Calculated properties

When Pt<sub>8</sub>Zr (I4/mmm) is calculated with PBEsol, the unit cell volume (Z = 2) is 277.7 Å³.
When Li<sub>4</sub>Pb<sub>2</sub>S<sub>5</sub>O (Cm) is calculated with PBEsol, the unit-cell volume is 485.6 Å³ and the number of atoms in the cell is 24.
When Pb<sub>5</sub>HgTe<sub>6</sub> (C2/m) is calculated with SCAN, the unit cell volume (Z = 2) is 798.0 Å³.
We ran r2SCAN on BiPSe<sub>4</sub> (Cmcm) and found that its volume of the conventional unit cell (Z = 4) is 747.6 Å³.
We ran mBEEF on Ti2W2Ru (I4/mmm) and found that its unit-cell volume is 150.0 Å³, its number of formula units Z is 2 and its volume per atom is 15.00 Å³.
We ran LDA on ZrCuAg<sub>2</sub> (I4/mmm) and found that its cell volume V (8 atoms) is 129.7 Å³ and its volume per atom is 16.21 Å³.
When Cd6Zn2Se5Te3 (P3m1) is calculated with r2SCAN, the unit cell volume is 473.6 Å³ and the number of atoms in the cell is 16.
When TaNi<sub>5</sub> (P2/m) is calculated with SevenNet-0 (machine-learned potential), the unit cell volume is 70.36 Å³ and the number of formula units Z is 1.
We ran r²SCAN+rVV10 on Ti3NbP5 (C2/c) and found that its cell volume V (72 atoms) is 1215 Å³.
When BaRhIn<sub>2</sub> (Cmcm) is calculated with PET-OMAD-S (machine-learned potential), the volume of the conventional unit cell (Z = 4) is 405.0 Å³.
We ran PBEsol on Au<sub>2</sub>SnSe<sub>3</sub> (Imm2) and found that its unit cell volume (12 atoms) is 318.9 Å³.
We ran r²SCAN+rVV10 on Pt<sub>5</sub>Hf<sub>4</sub>GeS<sub>20</sub> (C2/m) and found that its unit cell volume is 1253 Å³ and its number of formula units Z is 2.
When BaPdPb<sub>3</sub> (I4mm) is calculated with BEEF-vdW, the conventional cell volume (10 atoms) is 320.1 Å³ and the volume per atom is 32.01 Å³.
We ran BEEF-vdW on SbAs (R3m) and found that its unit cell volume (hexagonal axes) is 175.6 Å³, its number of formula units Z is 3 and its volume per atom is 29.26 Å³.
We ran PBE on pyrite-type PdSe<sub>2</sub> and found that its unit cell volume (12 atoms) is 246.3 Å³.
When ScV<sub>2</sub>N<sub>2</sub>Cl (P-6m2) is calculated with PET-MAD-S 1.6 (machine-learned potential), the conventional cell volume is 73.40 Å³ and the number of atoms in the cell is 6.
We ran PBEsol on AcBr<sub>2</sub>I (Cmcm) and found that its unit-cell volume is 526.6 Å³ and its number of atoms in the cell is 16.
We ran rev-vdW-DF2 on Cu<sub>2</sub>CoAl<sub>4</sub> (P4/mmm) and found that its cell volume V is 96.51 Å³ and its number of formula units Z is 1.
We ran r²SCAN+rVV10 on Y<sub>3</sub>InO (Pm-3m) and found that its conventional cell volume (Z = 1) is 107.6 Å³.
When Zr<sub>3</sub>C<sub>2</sub> (C2/m) is calculated with PBEsol, the volume of the unit cell (20 atoms) is 306.0 Å³.
When Sr4Ru6O18Cl (I23) is calculated with r2SCAN, the cell volume V is 795.2 Å³, the number of formula units Z is 2 and the volume per atom is 13.71 Å³.
When Ag2Cu3Al3 (R32) is calculated with r²SCAN+SOC, the unit cell volume (hexagonal axes, 24 atoms) is 344.2 Å³.
We ran vdW-DF2 on ZnCdO<sub>2</sub> (P4/mmm) and found that its unit cell volume is 51.79 Å³, its number of formula units Z is 1 and its volume per atom is 12.95 Å³.
When Li2ScAlO4 (R-3m) is calculated with rigid-ion Morse (force field), the unit-cell volume (hexagonal axes) is 550.1 Å³, the number of formula units Z is 6 and the volume per atom is 11.46 Å³.